| Formula | Symmetry | Method | Remark | Result |
|---|---|---|---|---|
| GaNbTe3 | Cmc21 | r²SCAN+rVV10 | the magnetic order is undecided | magnetic moment 0.5 μB per formula unit |
| tetragonal IrCo2Al3 | P4/mmm | HSE03 | other calculations of this phase find no net moment | total magnetic moment 1.28 μB/formula unit |
| trigonal SrCa2 | P-3m1 | DFT (r2SCAN) | - | magnetic moment 0.5 μB per formula unit |
| orthorhombic GeMoO4 | Cmmm | hybrid DFT (HSE06) | - | magnetic moment per formula unit 0.00 μB |
| monoclinic Sc2SnTe4 | C2/m | r²SCAN+rVV10 | - | total spin moment 0.00 μB per formula unit |
| tetragonal YMnGa3 | P4/mmm | DFT (PBE) | another spin order may be lower | total spin moment per formula unit 0.78 μB |
| Cs3Ba2UTe6 | C2/m | r²SCAN+rVV10 | - | net moment per formula unit 0.00 μB |
| triclinic Li7Ag32AuF40 | P1 | DFT (r2SCAN) | - | net magnetisation 0.00 μB per formula unit |